Simulation summary

hexagonal LaPdHg (P-62m, hexagonal) by PBEsol with spin–orbit coupling → phonon energy below which half of the resistivity at 77 K lies 9.0 meV